{"compound": "VTaCa2O6", "space_group": "P-1", "method": "HSE06", "theoretical band gap [eV]": 2.38}
{"compound": "Cd3Hg2S5", "space_group": "R3m", "system": "on the lattice of Hg2Zn3S5", "method": "HSE06", "theoretical band gap [eV]": 1.49}
{"compound": "Li3PS4", "space_group": "I-42m", "method": "HSE06", "theoretical band gap [eV]": 4.04}
{"compound": "PbKCsCl4", "space_group": "I4mm", "method": "HSE06", "theoretical band gap [eV]": 3.46}
{"compound": "RhNiF6", "space_group": "R-3", "method": "HSE06", "theoretical band gap [eV]": 2.12}
{"compound": "hilgardite-1A (Ca2B5O9Cl·H2O)", "space_group": "P1", "method": "HSE06", "theoretical band gap [eV]": 6.92}
{"compound": "PdRu6P4", "space_group": "P-6m2", "method": "HSE06", "theoretical band gap [eV]": 0.00}
{"compound": "InIr3Ti2", "space_group": "P4/mmm", "method": "r²SCAN", "theoretical band gap [eV]": 0.00}
{"compound": "Rh9WNb2", "space_group": "P4/mmm", "method": "r²SCAN", "theoretical band gap [eV]": 0.00}
{"compound": "2H delafossite copper(I) chromite", "system": "spins parallel", "method": "HLE17", "theoretical band gap [eV]": 1.50, "experiment": "CuCrO2 (R-3m): band gap 3.2 eV"}
{"compound": "Tb4SiBr6", "space_group": "Pbam", "method": "HSE06", "remark": "4f levels left out", "theoretical band gap [eV]": 0.00}
{"compound": "Sb4N6Se", "space_group": "Pnnm", "system": "at 2 GPa", "method": "HSE06", "theoretical band gap [eV]": 0.00}